DFT results

cubic MgGaF6 (No. 225) was studied in r2SCAN, where its volume equals 14.2 Å³/atom. Within r2SCAN+rVV10, hexagonal PtS2 (No. 186) is found to have a mean phonon frequency (Pt) of 156 cm-1 and a mean phonon frequency (S) of 302 cm-1. rhombohedral Na2RuBr6 (No. 148) was studied in revTPSS, where its net moment equals 0.22 μB/atom. cubic BaCaZrSnO6 (No. 216) was studied in r2SCAN, where its field gradient Vzz (Ba) equals 0.00 ×10²¹ V/m², its field gradient Vzz (Ca) equals 0.00 ×10²¹ V/m², its field gradient Vzz (Zr) equals 0.00 ×10²¹ V/m², its field gradient Vzz (Sn) equals 0.00 ×10²¹ V/m², its field gradient Vzz (O) equals 3.58 ×10²¹ V/m² and its field gradient's asymmetry (O) equals 0.75. triclinic TaTeO5 (No. 1) was studied in HSE06, where its electronic permittivity equals 4.78, its refractive index equals 2.19, its birefringence equals 0.211, its reflectance below the gap equals 0.139 and its electronic polarisability equals 11.6 Å³ per formula unit. Sr2GaGeN (P21/m) was studied in r2SCAN, where its energy above hull equals 0.0 meV/atom, its cohesive energy equals 3.83 eV/atom and its density equals 4.71 g/cm³. Within r2SCAN, orthorhombic RbB3O5 (No. 19) is found to have a strongest infrared line of 964 cm-1, a strongest infrared line's intensity of 771 km/mol, a total infrared intensity of 7393 km/mol and a highest polar longitudinal frequency of 1497 cm-1. rhombohedral ordered In0.5Ga0.5O (No. 166) was studied in HSE06 + spin-orbit coupling, where its undoped conductivity over relaxation time (a, 300 K) equals 4.7 ×10¹⁸ per Ω m s, its undoped conductivity over relaxation time (a, 600 K) equals 14 ×10¹⁸ per Ω m s, its undoped conductivity over relaxation time (a, 900 K) equals 25 ×10¹⁸ per Ω m s, its undoped conductivity over relaxation time (c, 300 K) equals 0.25 ×10¹⁸ per Ω m s, its undoped conductivity over relaxation time (c, 600 K) equals 0.83 ×10¹⁸ per Ω m s and its undoped conductivity over relaxation time (c, 900 K) equals 1.5 ×10¹⁸ per Ω m s. K2CoV2O7 (P-421m) (at 300 K) was studied in r2SCAN+U, where its lattice thermal conductivity in 100 nm grains equals 0.92 W/(m K) and its isochoric heat capacity equals 1.91 MJ/(m³ K). Within r2SCAN, AcRhH6 (R-3m) (-2% biaxial strain in the (0001) plane) is found to have a volume of 9.9 Å³/atom. Within r2SCAN with HSE06 band edges, Cl on S's site in In2S3 (I41/amd) (site 16h at 0 0.01 0.08) (remark: further charges may be stable) is found to have a transition level above valence band (+1/0) of 1.85 eV and a transition level below conduction band (+1/0) of 0.02 eV. The (100) facet of monoclinic Gd2Mo2C3 (No. 12) (terminated by Gd over Mo) was studied in r2SCAN, where its work function equals 3.56 eV. The (001) surface of NbO2 (P21/c) (10.1 Å film) was studied in r2SCAN, where its surface ionization energy equals 4.78 eV. orthorhombic ScCuGa2 (No. 63) was studied in HSE06, where its density of states within about 0.2 eV of the Fermi level equals 0.323 states/eV per atom. hexagonal Nb3Te4 (No. 176) was studied in r2SCAN, where its work of adhesion to MgO(001) by r2SCAN equals 0.49 J/m² and its wetting ratio with MgO(001) by r2SCAN equals 0.50. Within HSE06, tetragonal KCuH2 (No. 122) is found to have a computed widest gap near the Fermi level of 3.501 eV and a computed gap between filled and empty levels of 3.501 eV. Within r2SCAN, hexagonal Sm3FeAlS7 (No. 173) is found to have a vibrational free energy (50 K) of 38 meV/atom, a vibrational free energy (100 K) of 34 meV/atom, a vibrational free energy (200 K) of 17 meV/atom, a vibrational free energy (298 K) of -10 meV/atom, a vibrational free energy (600 K) of -134 meV/atom and a vibrational free energy (1000 K) of -357 meV/atom. SrBi2S6 (P-31m) was studied in SevenNet-l3i5 (machine-learned potential), where its lowest optical phonon at the zone centre (negative if imaginary) equals 49.79 cm⁻¹. The (001) facet of monoclinic K2Cu7Sn2O12 (No. 12) was studied in r2SCAN+U+rVV10, where its surface ionization energy equals 1.44 eV. cubic Cu2O (No. 227) was studied in r2SCAN, where its field gradient Vzz (Cu) equals -7.17 ×10²¹ V/m², its field gradient's asymmetry (Cu) equals 0.00, its quadrupole coupling size (Cu) equals 38.1 MHz, its highest NQR line (Cu) equals 19.1 MHz and its field gradient Vzz (O) equals 0.00 ×10²¹ V/m². Within r2SCAN+rVV10, orthorhombic BaSnS2 (No. 62) is found to have a field gradient Vzz (Ba) of -6.29 ×10²¹ V/m², a field gradient's asymmetry (Ba) of 0.68, a quadrupole coupling size (Ba) of 35.9 MHz, a highest NQR line (Ba) of 19.3 MHz, a field gradient Vzz (Sn) of -16.4 ×10²¹ V/m² and a field gradient's asymmetry (Sn) of 0.24. Ti6WCo5 (Immm) was studied in r2SCAN, where its sizes of spin moments (with spin-orbit coupling, Ti) equals 0.32 μB, its sizes of spin moments (with spin-orbit coupling, Co) equals 1.31 μB and its net spin moment (with spin-orbit coupling) equals 3.06 μB per formula unit. Within r2SCAN, tetragonal Zr2RuPdBi2 (No. 122) is found to have a highest polar longitudinal frequency of 231 cm-1. Within r2SCAN + spin-orbit coupling, orthorhombic GaBO3 (No. 62) is found to have a valence spin splitting of 0.00 meV, a valence spin splitting coefficient α of 0.00 eV Å, a conduction spin splitting of 0.00 meV and a conduction spin splitting coefficient α of 0.00 eV Å. Within r2SCAN, orthorhombic Hf6Fe5Ir (No. 65) is found to have a nearest neighbours (Hf–Fe) of 2.71 Å and a nearest neighbours (Hf–Ir) of 2.76 Å. Within r2SCAN+rVV10, monoclinic AgZnGaSe3 (No. 8) is found to have a computed least direct gap of 0.60 eV. tetragonal PBrCl4 (No. 129) was studied in the RPA on formation and cohesion (on r2SCAN's orbitals), where its formation energy by the RPA equals -0.59 eV per atom and its cohesive energy by the RPA equals 2.12 eV per atom. Within SevenNet-l3i5 (machine-learned potential), hexagonal La2Ni3Ga (No. 187) is found to have an energy of formation of -0.44 eV/atom. Within r2SCAN, rhombohedral Ba6Rh2PdAg (No. 146) is found to have a nearest neighbours (Ba–Rh) of 3.00 Å, a nearest neighbours (Ba–Pd) of 3.19 Å and a nearest neighbours (Ba–Ag) of 3.34 Å. 119Sn Mössbauer spectroscopy of orthorhombic RbSnO(AsO4) (No. 33) was studied in r2SCAN, where its mean isomer shift against CaSnO3 or SnO2 equals 0.06 mm/s. triclinic Sr2As6O11 (No. 1) was studied in r2SCAN, where its electrons per atom (filled shells, As 4s) equals 1.3, its band centre from the valence band top (filled shells, As 4s) equals -7.19 eV, its electrons per atom (filled shells, As 4p) equals 1.8, its band centre from the valence band top (filled shells, As 4p) equals -4.03 eV, its electrons per atom (filled shells, O 2p) equals 5.0 and its band centre from the valence band top (filled shells, O 2p) equals -3.24 eV. tetragonal BaPtAuZn2 (No. 107) was studied in r2SCAN, where its nearest neighbours (Pt–Zn) equals 2.55 Å, its nearest neighbours (Au–Zn) equals 2.67 Å and its nearest neighbours (Ba–Au) equals 3.43 Å.